Simulation summary

DFT-PBEsol run on CaMg5Ga2 (space group Immm) finished: cell volume V (Z = 2) = 360.8 Å³, volume per atom = 22.55 Å³
vdW-DF3-opt1 run on InGeSbTe₃ (space group P3m1) finished: cell volume V = 178.4 Å³, number of atoms in the cell = 6
TPSS run on Cs₂KLaCl₆ (space group Fm-3m) finished: cell volume V (40 atoms) = 1596 Å³, volume per atom = 39.90 Å³
PET-OMat-S (machine-learned potential) run on La₄ZrSc₃Bi₂Sb₂ (space group C2) finished: cell volume V = 706.0 Å³, number of formula units Z = 2
MS2 run on trirutile ZnSb₂O₆ finished: cell volume V (18 atoms) = 205.7 Å³
DFT-r2SCAN run on Li₂MgGa (space group P4/nmm) finished: cell volume V (8 atoms) = 135.3 Å³, volume per atom = 16.91 Å³
DFT-r2SCAN run on TmCrO₃ (space group Pnma) finished: cell volume V (Z = 4) = 212.4 Å³
DFT-r2SCAN run on IrSb2 (space group P21/c) finished: cell volume V = 269.9 Å³, number of formula units Z = 4
r²SCAN+rVV10 run on KRhSe₂ (space group P-3m1) finished: cell volume V = 90.87 Å³, number of formula units Z = 1
SevenNet-l3i5 (machine-learned potential) run on BiSbNi₂ (space group P-6m2) finished: cell volume V (4 atoms) = 74.46 Å³
DFT-r2SCAN run on CsTaN2 (space group I-42d) finished: cell volume V (Z = 4) = 341.0 Å³, volume per atom = 21.31 Å³
r²SCAN+rVV10 run on CaNiCu₂ (space group R3m) finished: cell volume V (hexagonal axes) = 205.9 Å³, number of atoms in the cell = 12
rigid-ion Morse (force field) run on beta-quartz GeO₂ finished: cell volume V (Z = 3) = 153.8 Å³
PBE+D3 run on Na₂CdGe₂Se₆ (space group Cc) finished: cell volume V (Z = 4) = 1181 Å³
MACE-MPA-0+D3(BJ) (machine-learned potential) run on Cs2KIrO6 (space group Fm-3m) finished: cell volume V (Z = 4) = 743.3 Å³, volume per atom = 18.58 Å³
PET-MAD-S 1.6+D3(BJ) (machine-learned potential) run on Al₄As₃Sb (space group R3m) finished: cell volume V (hexagonal axes) = 578.8 Å³, number of formula units Z = 3
MEAM (force field) run on MoPd₈ (space group I4/mmm) finished: cell volume V = 265.5 Å³, number of formula units Z = 2
optB86b-vdW run on Mg₂SeI₂ (space group P-3m1) finished: cell volume V = 141.2 Å³, number of atoms in the cell = 5
rVV10 run on SnTeS₄ (space group C2/m) finished: cell volume V (12 atoms) = 295.7 Å³
r²SCAN+rVV10 run on Pb3SnTe4 (space group P4/mmm) finished: cell volume V = 270.1 Å³, number of formula units Z = 1
PET-OMat-S (machine-learned potential) run on CoAgSn4 (space group P4/mmm) finished: cell volume V (Z = 1) = 139.0 Å³
DFT-HSE06 run on CaHf₂O₃F₄ (space group R-3m) finished: cell volume V (hexagonal axes) = 370.5 Å³, number of formula units Z = 3, volume per atom = 12.35 Å³
DFT-HSE06 run on ScInO₃ (space group P6₃cm) finished: cell volume V = 376.8 Å³, number of atoms in the cell = 30
DFT-PBEsol run on YAgSSe (space group P21) finished: cell volume V (Z = 2) = 177.7 Å³